Q: What does HSE06 give for Au2In2TeSe3 [C2]?
A: The theoretical electronic band gap is 0.69 eV.

Task: estimate the r2SCAN+rVV10 result for Ca2C3 [Pa-3].
Answer: area-weighted mean surface energy from the Wulff construction 0.93 J/m², percentage of total facet area from the dominant form in the equilibrium morphology 93 %, flatness of the equilibrium crystal habit 1, elongation of the Wulff shape 1, sphericity Ψ of the equilibrium particle shape 0.88 and ΔE_f (5 nm particle) -0.130 eV per atom

Q: What does r2SCAN+rVV10 shifted to the HSE06 gap give for C16H12ClFN2 [P-1]?
A: The theoretical onset energy in excess of the band gap E_g is 0.08 eV, the direct absorption edge (α = 10 μm⁻¹) is 4.01 eV, the coefficient of direct absorption for 589 nm light is 0.00 per μm and the ideal solar cell efficiency for a 0.5 μm thick absorber with direct absorption only is 4.6 %.

Q: What does r2SCAN give for Sr2InRh3O8 [R3m]?
A: The vibrational Helmholtz free energy at 50 K is 63 meV per atom, the vibrational Helmholtz free energy at 100 K is 61 meV per atom, the vibrational Helmholtz free energy at 200 K is 51 meV per atom, the vibrational Helmholtz free energy at 298 K is 34 meV per atom, the vibrational Helmholtz free energy at 600 K is -56 meV per atom and the vibrational Helmholtz free energy at 1000 K is -231 meV per atom.

Q: What does r2SCAN give for ScZn11Al [C2/m]?
A: The bulk modulus B is 96 GPa.

Task: estimate the r2SCAN+rVV10 result for a film of monoclinic ScAl3N4(010) [wurtzite (11-20)] on hexagonal ZnO(11-20).
Answer: interface separation energy 3.71 J/m², minimum atom–atom distance between film and substrate 1.84 Å and interfacial dipole -0.832 eV

Q: What does r2SCAN+rVV10 shifted to the HSE06 gap give for C15H19NO3 [P21]?
A: The principal refractive index at 589 nm (38° from a) is 1.62, the index of refraction along b at a wavelength of 589 nm is 1.73 and the refractive index n for 589 nm light polarised at 21° to the c axis is 1.75.

Q: What does r2SCAN+rVV10 give for the (011) facet of tellurium(IV) oxide [P212121]?
A: The surface energy is 0.53 J/m².

Q: What does r2SCAN give for Cu4Au11Zn9 [Cmmm]?
A: The EFG V_zz (Cu) is 1.82 ×10²¹ V/m², the EFG asymmetry parameter η at the Cu site is 0.99, the Cu quadrupolar coupling constant C_Q (absolute value) is 9.70 MHz and the highest zero-field quadrupole resonance frequency of the Cu nuclei is 5.59 MHz.

Task: estimate the r2SCAN result for CuAgAl [P21/m].
Answer: interband contribution to ε_2 at 0.5 eV 38, interband contribution to ε_2 at 0.75 eV 34, interband contribution to ε_2 at 1 eV 28, interband contribution to ε_2 at 1.25 eV 19, interband contribution to ε_2 at 1.5 eV 12 and interband contribution to ε_2 at 2 eV 11

Task: estimate the r2SCAN result for Hf2Al [I4/mcm].
Answer: plasma frequency 3.54 eV, v_F,rms 3.32 ×10⁵ m/s, ρ_0 × λ 14.3 ×10⁻¹⁶ Ω m², smallest principal plasma frequency 2.87 eV, ω_p,max 4.59 eV and resistivity × MFP along the best axis 9.32 ×10⁻¹⁶ Ω m²

Task: estimate the r2SCAN result for WPd6In [P4/mmm].
Answer: magnetization 0.069 T and spin polarization ratio at the Fermi level 42 %

Q: What does r2SCAN give for Sr6Ga2RuO12 [C2/m]?
A: The volume per atom is 13.6 Å3/atom.

Q: What does r2SCAN give for Mg2NiPt [Cmmm]?
A: The theoretical E_gap with SO coupling is 0.00 eV.

Task: estimate the r2SCAN result for Al on Zn's site next to a vacancy of Zn in zinc-blende ZnS [F-43m].
Answer: lowest energy found at a separation of 5.39 Å relative to the nearest-neighbor pair (charge state -1) 0.29 eV

Q: What does r2SCAN+rVV10 give for C6H8CoO4 [P2/c]?
A: The stiffness coefficient c44 is 4.6 GPa, the stiffness coefficient c55 is 11.5 GPa, the stiffness coefficient c66 is 18.4 GPa, the stiffness coefficient c15 is 5.3 GPa, the stiffness coefficient c25 is 1.4 GPa and the stiffness coefficient c35 is 3.7 GPa.

Q: What does r2SCAN+rVV10 give for C4H6NO5Rh [P21/c]?
A: The energy above the convex hull is 272 meV per atom, the E_coh per atom is 4.67 eV per atom and the mass per unit volume is 2.44 g/cm3.

Task: estimate the HSE06 result for the Hf_La–V_La complex in hexagonal lanthanum(III) oxide [P-3m1] (remark: the host may rearrange around v_La(0)).
Answer: E_b (positive if bound) for Hf_La^{+} + V_La^{0} ⇌ (Hf_La-V_La)^{+} 0.53 eV

Q: What does r2SCAN+U give for Na3CrSiO4(CO3) [P21/m]?
A: The ΔE to next VB (same spin) is 0.05 eV.

Task: estimate the r2SCAN with HSE06 band edges result for the point defect As_Sb in Zr2Pt2GaSb [I-42d] (in the growth that favours it most).
Answer: formation energy for E_F in the middle of the band gap 0.26 eV

Task: estimate the r2SCAN with HSE06 band edges result for the point defect Li_Zn in MgZnSeS [R3m] (in the growth that favours it most) (remark: further charges may be stable).
Answer: charge-state 0 formation energy (E_F at the VB maximum) 1.01 eV and charge-state -1 formation energy (E_F at the VB maximum) 1.61 eV

Q: What does r2SCAN give for LaCe2PbSn6 [Cmmm]?
A: The mean Bader charge on lanthanum atoms is 1.33 e, the mean Bader charge on cerium atoms is 1.32 e, the mean Bader charge on lead atoms is -0.37 e and the mean Bader charge on tin atoms is -0.60 e.

Q: What does r2SCAN+rVV10 give for chromium silicon tritelluride [R-3]?
A: The EFG V_zz (Te) is 36.2 ×10²¹ V/m² and the EFG asymmetry parameter η at the Te site is 0.31.

Q: What does r2SCAN with HSE06 band edges give for P on Si's site in Ge3SiO8 [P3221] (in the growth that favours it most) (remark: further charges may be stable)?
A: The formation energy for E_F in the middle of the band gap is -0.84 eV.